| Crystal | Space group | Theory | Remark | Result |
|---|---|---|---|---|
| tetragonal potassium cobalt fluoride | P4/mmm | r2SCAN meta-GGA | - | volume of the conventional unit cell 65.61 Å³; number of formula units Z 1 |
| KCuC2 | P42/mmc | r2SCAN meta-GGA | - | volume of the conventional unit cell 180.1 Å³; number of atoms in the cell 8; volume per atom 22.51 Å³ |
| monoclinic mercury(II) molybdate | C2/c | r2SCAN meta-GGA | - | unit-cell volume 330.7 Å³; number of atoms in the cell 24; volume per atom 13.78 Å³ |
| monoclinic CaO4Sr | C2/m | r2SCAN meta-GGA | - | cell volume 155.6 Å³; number of formula units Z 2 |
| orthorhombic CaMgP2Sr | Cmc21 | OFR2 | - | unit cell volume 486.0 Å³; number of atoms in the cell 20 |
| orthorhombic AgAl5 | Pmmm | r2SCAN meta-GGA | - | unit cell volume (Z = 1) 97.02 Å³; volume per atom 16.17 Å³ |
| KAgFe2Te4 | P2 | r²SCAN+rVV10 | - | volume of the unit cell 262.9 Å³; number of formula units Z 1 |
| orthorhombic MoS8W2Zr | Pmm2 | rev-vdW-DF2 | - | unit-cell volume (12 atoms) 226.5 Å³ |
| wurtzite indium antimonide | - | HSE12 | - | volume of the conventional unit cell (Z = 2) 138.9 Å³; volume per atom 34.72 Å³ |
| cubic PoSn | Fm-3m | r²SCAN+rVV10 | - | unit cell volume 269.8 Å³; number of atoms in the cell 8; volume per atom 33.72 Å³ |
| rhombohedral BaO6S2 | R3 | r²SCAN+D3(BJ) | doubtful | unit cell volume (hexagonal axes, 27 atoms) 524.3 Å³ |
| CoGa3 | P42/mnm | MACE-MPA-0 (a learned potential that was trained on PBE), at its own relaxed structure and not DFT's | - | volume of the unit cell 250.4 Å³; number of atoms in the cell 16 |
| orthorhombic Ag6Cu | Immm | HSE06 hybrid DFT | - | unit cell volume (14 atoms) 237.9 Å³; volume per atom 16.99 Å³ |
| Sr3Y2Ge3O12 | Ia-3d | r2SCAN meta-GGA | - | unit cell volume 2254 Å³; number of formula units Z 8 |
| monoclinic Ba2BiO6Sb | - | DFT (PBEsol) | - | unit cell volume 311.1 Å³; number of formula units Z 2 |
| cubic Br6K2SbTl | Fm-3m | PET-OMat-S (machine-learned potential) | - | unit cell volume (Z = 4) 1681 Å³; volume per atom 42.02 Å³ |
| monoclinic C10H4Cl2N4Se4 | P21/c | HSE06+D3 | - | unit-cell volume 735.4 Å³; number of atoms in the cell 48 |
| hexagonal Ge3Pd2 | P63/mmc | HSEsol | - | cell volume V (Z = 2) 170.0 Å³ |
| monoclinic AgPdS4 | P2/c | MACE-MPA-0 (machine-learned potential) | doubtful: it relaxed to a cell whose proportions differ from the given one's by over 8% | cell volume V 252.1 Å³; number of formula units Z 2; volume per atom 21.01 Å³ |
| AgCuSnSe3 | Cm | DFT (PBEsol) | - | volume of the conventional unit cell 297.5 Å³; number of atoms in the cell 12; volume per atom 24.79 Å³ |
| half-Heusler FeSbTa | - | PET-OMat-S (machine-learned potential) | - | cell volume 211.0 Å³; number of atoms in the cell 12 |
| ScInN | P4/nmm | r²SCAN+rVV10 | - | cell volume V (Z = 2) 99.66 Å³; volume per atom 16.61 Å³ |
| zinc blende tin carbide | - | PBEsol+D3(BJ) | - | volume of the conventional unit cell 128.1 Å³; number of formula units Z 4 |
| orthorhombic Cu2KNbSe4 | Ama2 | PET-OMat-S (machine-learned potential) | - | unit cell volume (Z = 4) 858.0 Å³ |
| CoNiSi4 | C2/m | DFT-LDA | - | unit cell volume 298.2 Å³; number of formula units Z 4 |
| tetragonal Al5Pt2Ti | I4/mmm | vdW-DF-cx | - | unit cell volume 242.4 Å³; number of atoms in the cell 16 |
| Co6Al | R-3 | DFT (PBEsol) | - | unit-cell volume (hexagonal axes) 228.2 Å³; number of formula units Z 3; volume per atom 10.86 Å³ |
| tetragonal Fe2GaInRu4 | P4/mmm | DFT (PBEsol) | - | cell volume 109.5 Å³; number of formula units Z 1 |
| monoclinic Cu2Mg2Pd3 | C2/m | r2SCAN meta-GGA | - | unit cell volume (Z = 2) 202.3 Å³ |
| rhombohedral Co3Cu5 | R-3m | DFT (PBEsol) | - | volume of the conventional unit cell (hexagonal axes, Z = 3) 263.5 Å³ |
| orthorhombic Ge2IrMnY | F222 | DFT (PBEsol) | - | unit-cell volume (Z = 4) 336.4 Å³ |
| hexagonal B2GdIr3 | P6/mmm | r2SCAN meta-GGA | - | conventional cell volume 80.34 Å³; number of formula units Z 1 |